Compound	Symmetry	Theory	Photon energy hν at the 1 per micron onset of direct absorption [eV]	Calculated offset of the absorption onset above the band gap [eV]	Photon energy hν at the 10 per micron onset of direct absorption [eV]	589 nm absorption coefficient due to k-conserving transitions [per μm]	Ideal solar cell efficiency for a 0.5 μm thick absorber with direct absorption only [%]
SrAgBrCl<sub>2</sub>	P2<sub>1</sub>/m	r2SCAN+rVV10 shifted to the HSE06 gap	4.32	0.08	4.87	0.00	0.0
Y2GeWO8	I-4	r2SCAN shifted to the HSE06 gap	4.83	0.23	4.88	0.00	0.0
sodium neptunium titanium oxide (NaNpTiO<sub>5</sub>)	C2/c	r2SCAN shifted to the HSE06 gap	3.08	0.25	3.21	0.00	3.7
FrBrF<sub>4</sub>	Immm	r2SCAN shifted to the HSE06 gap	5.58	0.44	6.62	0.00	0.0
orthorhombic Br3 K2 Rb1	Immm	r2SCAN+rVV10 shifted to the HSE06 gap	5.62	0.01	6.37	0.00	0.0
potassium strontium cadmium fluoride (K<sub>2</sub>SrCdF<sub>6</sub>)	P2<sub>1</sub>/c	r2SCAN shifted to the HSE06 gap	7.59	0.57	8.26	0.00	0.0
LiSr3RuO6	R-3c	r2SCAN shifted to the HSE06 gap	2.93	0.00	3.03	0.00	4.5
KInPaCl6	P-31c	r2SCAN+rVV10 shifted to the HSE06 gap	4.69	1.32	5.25	0.00	0.2